Q: What does r²SCAN give for the molybdenum iron silicide MoFeSi (Pnma)?
A: The energy above the ground-state hull is 31 meV per atom, the atomization energy per atom is 5.29 eV per atom, the electronic density of states at the Fermi level N(EF) is 0.52 per eV per atom, the bare electronic specific heat coefficient γ is 3.66 mJ/(mol K²) and the volumetric mass density is 7.63 g/cm3.

Q: What does r²SCAN give for Th₅BS₄ (I4/m)?
A: The energy above the ground-state hull is 9 meV per atom, the atomization energy per atom is 6.51 eV per atom, the electronic density of states at the Fermi level N(EF) is 0.50 per eV per atom, the bare electronic specific heat coefficient γ is 11.9 mJ/(mol K²), the volumetric mass density is 9.22 g/cm3 and the E_form (SOC) is -1.726 eV per atom.

Task: estimate the r²SCAN result for intermetallic W₄Mn (I4/m).
Answer: energy above the ground-state hull 136 meV per atom, atomization energy per atom 6.88 eV per atom, electronic density of states at the Fermi level N(EF) 0.87 per eV per atom, bare electronic specific heat coefficient γ 10.30 mJ/(mol K²), volumetric mass density 17.1 g/cm3 and E_form (SOC) 0.146 eV per atom

Task: estimate the r²SCAN result for intermetallic Ti₅Ta₄Nb (C2/m).
Answer: energy above the ground-state hull 74 meV per atom, atomization energy per atom 6.10 eV per atom, electronic density of states at the Fermi level N(EF) 1.42 per eV per atom, bare electronic specific heat coefficient γ 33.4 mJ/(mol K²), volumetric mass density 9.91 g/cm3 and E_form (SOC) 0.066 eV per atom

Task: estimate the r2SCAN+rVV10 result for MgAgSb (F-43m).
Answer: energy above the ground-state hull 20 meV per atom, atomization energy per atom 2.85 eV per atom, electronic density of states at the Fermi level N(EF) 0.12 per eV per atom, bare electronic specific heat coefficient γ 0.87 mJ/(mol K²), volumetric mass density 6.19 g/cm3 and E_form (SOC) -0.254 eV per atom

Q: What does r²SCAN give for intermetallic La₅Ag₂Ga₂ (Cmce)?
A: The energy above the ground-state hull is 50 meV per atom, the atomization energy per atom is 3.85 eV per atom, the electronic density of states at the Fermi level N(EF) is 1.16 per eV per atom, the bare electronic specific heat coefficient γ is 24.66 mJ/(mol K²) and the volumetric mass density is 6.53 g/cm3.

Task: estimate the r²SCAN result for intermetallic MnCo₂Ru (P4/mmm).
Answer: energy above the ground-state hull 145 meV per atom, atomization energy per atom 4.71 eV per atom, electronic density of states at the Fermi level N(EF) 0.63 per eV per atom, bare electronic specific heat coefficient γ 5.92 mJ/(mol K²) and volumetric mass density 9.23 g/cm3

Task: estimate the r²SCAN result for PrRh2Sn4 (Pnma) (remark: 4f levels left out).
Answer: energy above the ground-state hull 0.0 meV per atom, electronic density of states at the Fermi level N(EF) 0.30 per eV per atom, bare electronic specific heat coefficient γ 4.97 mJ/(mol K²), volumetric mass density 9.05 g/cm3 and E_form (SOC) -0.652 eV per atom

Q: What does r²SCAN give for the hafnium titanium silicide HfTiSi (P4/nmm)?
A: The energy above the ground-state hull is 15 meV per atom, the atomization energy per atom is 6.02 eV per atom, the electronic density of states at the Fermi level N(EF) is 0.45 per eV per atom, the bare electronic specific heat coefficient γ is 3.21 mJ/(mol K²), the volumetric mass density is 8.19 g/cm3 and the E_form (SOC) is -0.783 eV per atom.

Q: What does r²SCAN give for intermetallic Y₂Mg (Cmcm)?
A: The energy above the ground-state hull is 8 meV per atom, the atomization energy per atom is 3.38 eV per atom, the electronic density of states at the Fermi level N(EF) is 1.00 per eV per atom, the bare electronic specific heat coefficient γ is 7.08 mJ/(mol K²) and the volumetric mass density is 3.80 g/cm3.

Q: What does r²SCAN give for intermetallic YCu₂Sn₂ (C2/m)?
A: The energy above the ground-state hull is 26 meV per atom, the atomization energy per atom is 4.08 eV per atom, the electronic density of states at the Fermi level N(EF) is 0.23 per eV per atom, the bare electronic specific heat coefficient γ is 2.65 mJ/(mol K²), the volumetric mass density is 7.42 g/cm3 and the E_form (SOC) is -0.390 eV per atom.

Task: estimate the r²SCAN result for the yttrium germanide YGe₂ (Cmcm).
Answer: energy above the ground-state hull 33 meV per atom, atomization energy per atom 4.61 eV per atom, electronic density of states at the Fermi level N(EF) 0.43 per eV per atom, bare electronic specific heat coefficient γ 3.00 mJ/(mol K²) and volumetric mass density 6.03 g/cm3